DFT results

## BiTiNbO<sub>6</sub> in P-31c
r²SCAN shifted to the HSE06 gap results
threshold energy for direct absorption of 1 per micrometer: 3.19 eV
calculated absorption onset relative to the band gap: 0.41 eV
threshold energy for direct absorption of 10 per micrometer: 4.05 eV
coefficient of direct absorption for 589 nm light: 0.00 per μm
ideal PCE at 0.5 μm absorber thickness (direct transitions only): 2.4 %

## Sr<sub>3</sub>Pt<sub>2</sub>O<sub>6</sub> in C2/c
r²SCAN shifted to the HSE06 gap results
threshold energy for direct absorption of 1 per micrometer: 3.78 eV
calculated absorption onset relative to the band gap: 0.18 eV
threshold energy for direct absorption of 10 per micrometer: 4.19 eV
coefficient of direct absorption for 589 nm light: 0.00 per μm
ideal PCE at 0.5 μm absorber thickness (direct transitions only): 0.4 %

## TlPbAlF<sub>6</sub> in Imma
r²SCAN shifted to the HSE06 gap results
threshold energy for direct absorption of 1 per micrometer: 5.80 eV
calculated absorption onset relative to the band gap: 0.20 eV
threshold energy for direct absorption of 10 per micrometer: 6.26 eV
coefficient of direct absorption for 589 nm light: 0.00 per μm
ideal PCE at 0.5 μm absorber thickness (direct transitions only): 0.0 %

## LaTeO<sub>4</sub>F in C2/m
r²SCAN shifted to the HSE06 gap results
threshold energy for direct absorption of 1 per micrometer: 5.26 eV
calculated absorption onset relative to the band gap: 0.21 eV
threshold energy for direct absorption of 10 per micrometer: 5.55 eV
coefficient of direct absorption for 589 nm light: 0.00 per μm
ideal PCE at 0.5 μm absorber thickness (direct transitions only): 0.0 %

## CoPuO<sub>4</sub>(OH)<sub>2</sub> in P-1
r²SCAN+U shifted to the HSE06 gap results
threshold energy for direct absorption of 1 per micrometer: 2.78 eV
calculated absorption onset relative to the band gap: 0.13 eV
threshold energy for direct absorption of 10 per micrometer: 2.83 eV
coefficient of direct absorption for 589 nm light: 0.00 per μm
ideal PCE at 0.5 μm absorber thickness (direct transitions only): 6.9 %

## K2CaCeO4 in P2/m
r²SCAN shifted to the HSE06 gap results
threshold energy for direct absorption of 1 per micrometer: 4.28 eV
calculated absorption onset relative to the band gap: 0.15 eV
threshold energy for direct absorption of 10 per micrometer: 4.76 eV
coefficient of direct absorption for 589 nm light: 0.00 per μm
ideal PCE at 0.5 μm absorber thickness (direct transitions only): 0.0 %

## K3La2PrS6 in C2/m
r²SCAN+rVV10 shifted to the HSE06 gap results
remark: 4f levels left out
threshold energy for direct absorption of 1 per micrometer: 3.66 eV
calculated absorption onset relative to the band gap: 0.30 eV
threshold energy for direct absorption of 10 per micrometer: 3.77 eV
coefficient of direct absorption for 589 nm light: 0.00 per μm
ideal PCE at 0.5 μm absorber thickness (direct transitions only): 0.8 %

## RbHoSnBr<sub>6</sub> in P312
r²SCAN+rVV10 shifted to the HSE06 gap results
remark: 4f levels left out
threshold energy for direct absorption of 1 per micrometer: 4.24 eV
calculated absorption onset relative to the band gap: 0.00 eV
threshold energy for direct absorption of 10 per micrometer: 4.34 eV
coefficient of direct absorption for 589 nm light: 0.00 per μm
ideal PCE at 0.5 μm absorber thickness (direct transitions only): 0.0 %

## magnesium tantalate in Pmn2<sub>1</sub>
r²SCAN shifted to the HSE06 gap results
threshold energy for direct absorption of 1 per micrometer: 4.81 eV
calculated absorption onset relative to the band gap: 0.14 eV
threshold energy for direct absorption of 10 per micrometer: 5.08 eV
coefficient of direct absorption for 589 nm light: 0.00 per μm
ideal PCE at 0.5 μm absorber thickness (direct transitions only): 0.0 %

## La<sub>6</sub>Ga<sub>11</sub>NbO<sub>28</sub> in C2
r²SCAN shifted to the HSE06 gap results
threshold energy for direct absorption of 1 per micrometer: 5.09 eV
calculated absorption onset relative to the band gap: 0.05 eV
threshold energy for direct absorption of 10 per micrometer: 5.26 eV
coefficient of direct absorption for 589 nm light: 0.00 per μm
ideal PCE at 0.5 μm absorber thickness (direct transitions only): 0.0 %

## BOYS in R-3
r²SCAN shifted to the HSE06 gap results
threshold energy for direct absorption of 1 per micrometer: 7.09 eV
calculated absorption onset relative to the band gap: 0.66 eV
threshold energy for direct absorption of 10 per micrometer: 7.55 eV
coefficient of direct absorption for 589 nm light: 0.00 per μm
ideal PCE at 0.5 μm absorber thickness (direct transitions only): 0.0 %

## C<sub>17</sub>H<sub>12</sub>F<sub>3</sub>NO<sub>2</sub> in P-1
r²SCAN+rVV10 shifted to the HSE06 gap results
threshold energy for direct absorption of 1 per micrometer: 3.92 eV
calculated absorption onset relative to the band gap: 0.06 eV
threshold energy for direct absorption of 10 per micrometer: 4.09 eV
coefficient of direct absorption for 589 nm light: 0.00 per μm
ideal PCE at 0.5 μm absorber thickness (direct transitions only): 0.1 %

## BaPb<sub>2</sub>SnBr<sub>8</sub> in P2/m
r²SCAN+rVV10 shifted to the HSE06 gap results
threshold energy for direct absorption of 1 per micrometer: 3.20 eV
calculated absorption onset relative to the band gap: 0.31 eV
threshold energy for direct absorption of 10 per micrometer: 3.64 eV
coefficient of direct absorption for 589 nm light: 0.00 per μm
ideal PCE at 0.5 μm absorber thickness (direct transitions only): 2.4 %

## CaHg<sub>2</sub>Cl<sub>6</sub> in P-1
r²SCAN+rVV10 shifted to the HSE06 gap results
threshold energy for direct absorption of 1 per micrometer: 4.37 eV
calculated absorption onset relative to the band gap: 0.38 eV
threshold energy for direct absorption of 10 per micrometer: 4.93 eV
coefficient of direct absorption for 589 nm light: 0.00 per μm
ideal PCE at 0.5 μm absorber thickness (direct transitions only): 0.0 %

## CsBiSiS4 in P21/c
r²SCAN+rVV10 shifted to the HSE06 gap results
threshold energy for direct absorption of 1 per micrometer: 3.39 eV
calculated absorption onset relative to the band gap: 0.24 eV
threshold energy for direct absorption of 10 per micrometer: 3.48 eV
coefficient of direct absorption for 589 nm light: 0.00 per μm
ideal PCE at 0.5 μm absorber thickness (direct transitions only): 1.9 %

## KTl3Cl4 in Cmmm
r²SCAN+rVV10 shifted to the HSE06 gap results
threshold energy for direct absorption of 1 per micrometer: 3.28 eV
calculated absorption onset relative to the band gap: 0.08 eV
threshold energy for direct absorption of 10 per micrometer: 4.30 eV
coefficient of direct absorption for 589 nm light: 0.00 per μm
ideal PCE at 0.5 μm absorber thickness (direct transitions only): 2.2 %

## C<sub>22</sub>H<sub>22</sub>Ag<sub>2</sub>N<sub>8</sub>O<sub>6</sub>S<sub>2</sub> in P-1
r²SCAN+rVV10 shifted to the HSE06 gap results
threshold energy for direct absorption of 1 per micrometer: 3.76 eV
calculated absorption onset relative to the band gap: 0.01 eV
threshold energy for direct absorption of 10 per micrometer: 3.77 eV
coefficient of direct absorption for 589 nm light: 0.00 per μm
ideal PCE at 0.5 μm absorber thickness (direct transitions only): 0.4 %

## Cm<sub>2</sub>SCl<sub>4</sub> in C2/c
r²SCAN shifted to the HSE06 gap results
threshold energy for direct absorption of 1 per micrometer: 4.72 eV
calculated absorption onset relative to the band gap: 0.03 eV
threshold energy for direct absorption of 10 per micrometer: 4.79 eV
coefficient of direct absorption for 589 nm light: 0.00 per μm
ideal PCE at 0.5 μm absorber thickness (direct transitions only): 0.0 %

## CsLiMnTe<sub>2</sub> in I-4m2
r²SCAN+rVV10 shifted to the HSE06 gap results
threshold energy for direct absorption of 1 per micrometer: 3.17 eV
calculated absorption onset relative to the band gap: 0.40 eV
threshold energy for direct absorption of 10 per micrometer: 3.44 eV
coefficient of direct absorption for 589 nm light: 0.00 per μm
ideal PCE at 0.5 μm absorber thickness (direct transitions only): 2.7 %

## C<sub>16</sub>H<sub>16</sub>ClMnN<sub>2</sub>O<sub>3</sub> in P2<sub>1</sub>
r²SCAN+rVV10 shifted to the HSE06 gap results
threshold energy for direct absorption of 1 per micrometer: 3.04 eV
calculated absorption onset relative to the band gap: 0.00 eV
threshold energy for direct absorption of 10 per micrometer: 4.19 eV
coefficient of direct absorption for 589 nm light: 0.00 per μm
ideal PCE at 0.5 μm absorber thickness (direct transitions only): 1.8 %

## Li<sub>3</sub>In(AsO<sub>4</sub>)<sub>2</sub> in C2/m
r²SCAN shifted to the HSE06 gap results
threshold energy for direct absorption of 1 per micrometer: 5.08 eV
calculated absorption onset relative to the band gap: 0.60 eV
threshold energy for direct absorption of 10 per micrometer: 5.90 eV
coefficient of direct absorption for 589 nm light: 0.00 per μm
ideal PCE at 0.5 μm absorber thickness (direct transitions only): 0.0 %

## Cs<sub>3</sub>NpO<sub>4</sub>(OH)<sub>2</sub>·3H<sub>2</sub>O in C2/c
r²SCAN shifted to the HSE06 gap results
threshold energy for direct absorption of 1 per micrometer: 4.67 eV
calculated absorption onset relative to the band gap: 0.83 eV
threshold energy for direct absorption of 10 per micrometer: 4.85 eV
coefficient of direct absorption for 589 nm light: 0.00 per μm
ideal PCE at 0.5 μm absorber thickness (direct transitions only): 0.0 %

## copper(II) tetrachloroaluminate in P2<sub>1</sub>/c
r²SCAN+rVV10 shifted to the HSE06 gap results
threshold energy for direct absorption of 1 per micrometer: 2.94 eV
calculated absorption onset relative to the band gap: 0.07 eV
threshold energy for direct absorption of 10 per micrometer: 4.71 eV
coefficient of direct absorption for 589 nm light: 0.00 per μm
ideal PCE at 0.5 μm absorber thickness (direct transitions only): 4.2 %

## C14H18O8 in P21
r²SCAN+rVV10 shifted to the HSE06 gap results
threshold energy for direct absorption of 1 per micrometer: 6.33 eV
calculated absorption onset relative to the band gap: 0.00 eV
threshold energy for direct absorption of 10 per micrometer: 6.33 eV
coefficient of direct absorption for 589 nm light: 0.00 per μm
ideal PCE at 0.5 μm absorber thickness (direct transitions only): 0.0 %